First-principles data

Crystal  Symmetry  Theory  Remark  Result
Co10 Ge5 Mn4 Ta1  I4/m  r2SCAN meta-GGA  -  unit cell volume (40 atoms) 477.6 Å³; volume per atom 11.94 Å³
La2 Mo1 O6  P2$_{1}$2$_{1}$2$_{1}$  r2SCAN meta-GGA  -  unit cell volume 1081 Å³; number of formula units Z 8; volume per atom 15.02 Å³
Mg1 O6 Sn5  P4mm  r²SCAN+D3(BJ)  -  unit cell volume 207.6 Å³; number of formula units Z 1
As1 K3 S11 Ta2  Cc  vdW-DF2  -  unit cell volume (68 atoms) 1836 Å³
HgMgS2  P63mc  PET-OMat-S (machine-learned potential)  -  unit cell volume 199.7 Å³; number of atoms in the cell 8; volume per atom 24.96 Å³
Cd3 Na1 O4  Cmmm  r2SCAN meta-GGA  -  unit cell volume 203.5 Å³; number of formula units Z 2
Ag1 Ga1 Se4 Zn2  P-42m  r2SCAN meta-GGA  -  unit cell volume (8 atoms) 190.1 Å³
double perovskite Pr$_{2}$MgIrO$_{6}$  -  r2SCAN meta-GGA  -  unit cell volume (20 atoms) 246.0 Å³
GaYO3  R-3c  MACE-MPA-0 (machine-learned potential)  -  unit cell volume (hexagonal axes) 341.3 Å³; number of atoms in the cell 30
Cs3 O16 V7  P-1  r²SCAN+U  -  unit cell volume 977.6 Å³; number of atoms in the cell 52
magnesium acetylide  P4$_{2}$/mnm  rev-vdW-DF2  -  unit cell volume 76.17 Å³; number of formula units Z 2
Al1 As3 In2  Cmc2$_{1}$  HSE06 hybrid DFT  -  unit cell volume 634.0 Å³; number of formula units Z 4
Li1 Te1  P-1  PET-OMat-S (machine-learned potential)  -  unit cell volume (4 atoms) 111.7 Å³; volume per atom 27.94 Å³
Ag1 Al1 Sc1  Amm2  r2SCAN meta-GGA  -  unit cell volume (6 atoms) 112.8 Å³
Ca1 Co1 P2 Rh1  I-4m2  DFT (PBEsol)  -  unit cell volume (10 atoms) 144.8 Å³
Mg1 Pb2 S4 Sn1  P2/m  r2SCAN meta-GGA  -  unit cell volume (Z = 1) 191.0 Å³
C2 Ge1 Mo4 Si3 Sr2  I4mm  r²SCAN+SOC  -  unit cell volume 401.1 Å³; number of atoms in the cell 24
CaPbS2  C2/m  r2SCAN meta-GGA  -  unit cell volume (24 atoms) 601.7 Å³
B2 TiRu  Pm-3m  DFT (PBEsol)  -  unit cell volume (Z = 1) 28.27 Å³
Sn3 Zn1 Zr5  P6$_{3}$/mcm  r2SCAN meta-GGA  -  unit cell volume (18 atoms) 383.8 Å³
Al4 Cu2 Rh1  Cmmm  DFT (PBEsol)  -  unit cell volume (Z = 2) 198.4 Å³; volume per atom 14.17 Å³
perovskite LaNiO$_{3}$  R-3c  DFT (PBEsol)  doubtful  unit cell volume (hexagonal axes, 30 atoms) 328.2 Å³
L12 AuTi$_{3}$  -  r2SCAN meta-GGA  -  unit cell volume (4 atoms) 66.61 Å³
Sc2 Se1 Te1  P-6m2  DFT (PBEsol)  -  unit cell volume 88.48 Å³; number of formula units Z 1